Simulation summary

When the strontium copper hydride SrCuH₃ [No. 36] (under an applied pressure of 2.5 GPa) is calculated with HISS, the theoretical min. direct gap is 2.519 eV.
We ran r2SCAN+rVV10 with HSE06 band edges on Y on Ba's site in BaYCuSe3 [Cmcm] (in the growth that favours it most) (remark: further charges may be stable) and found that its formation energy for EF in the middle of the band gap is 0.75 eV.
We ran r2SCAN+U on the copper mercury cobalt fluoride CuHgCoF₆ [No. 15] and found that its Cu–F nearest-neighbor distance is 1.91 Å, its Co–F nearest-neighbor distance is 2.02 Å and its Hg–F nearest-neighbor distance is 2.15 Å.
When the hydrogen interstitial in barium titanium tin oxide Ba₂TiSnO₆ [No. 225] is calculated with hybrid DFT (HSE06) (remark: further charges may be stable), the transition level ε(0/+1) measured from the VBM is 3.71 eV, the donor ionization energy (0/+1) is 0.77 eV, the acceptor ionization energy (−1/0) is 4.42 eV and the transition level ε(−1/0) measured down from the CBM is 0.07 eV.
We ran DFT (r2SCAN) on the zirconium nickel ruthenium antimonide Zr₂NiRuSb₂ [No. 122] (remark: signs depend on the cell's orientation) and found that its piezoelectric stress constant (e14) is 0.34 C m⁻² and its piezoelectric stress constant (e36) is 0.40 C m⁻².
We ran r2SCAN + spin-orbit coupling on C₂₆H₃₂N₂O₁₃ [No. 5] and found that its valence-band spin splitting is 0.00 meV and its conduction-band spin splitting Δc is 0.00 meV.
We ran DFT (r2SCAN) on Cu₅Te₂Se₂ [No. 12] and found that its electronic density of states at the Fermi level N(EF) is 0.64 per eV per atom.
We ran hybrid DFT (HSE06) on the aluminum indium oxide AlIn₃O₆ [No. 146] and found that its theoretical VBM–CBM gap is 3.40 eV.
When rhombohedral zinc chloroborate boracite is calculated with DFT (r2SCAN), the principal EFG component Vzz at the Zn site is 7.89 ×10²¹ V/m², the ηQ(Zn) is 0.13, the Zn quadrupolar coupling magnitude is 23.3 MHz, the position of the highest-frequency peak in the zinc NQR spectrum is 6.96 MHz, the principal EFG component Vzz at the Cl site is -2.59 ×10²¹ V/m² and the ηQ(Cl) is 0.00.
When the barium gallium oxide Ba₆Ga₂O [No. 14] is calculated with hybrid DFT (HSE06) (remark: the magnetic order is undecided), the largest atom-resolved magnetic moment is 0.20 μB and the magnetic polarization J is 0.06 T.
We ran hybrid DFT (HSE06) on a complex of a beryllium substitutional on boron and a beryllium substitutional on boron in zinc-blende boron monoarsenide and found that its net spin magnetic moment ms at defect charge 0 is 0 μB, its net spin magnetic moment ms at defect charge -1 is 1 μB and its net spin magnetic moment ms at defect charge -2 is 0 μB.
We ran HSE06+D3 on In₃Se₂S [No. 156] (under an applied pressure of 6 GPa) and found that its theoretical min. direct gap is 1.536 eV.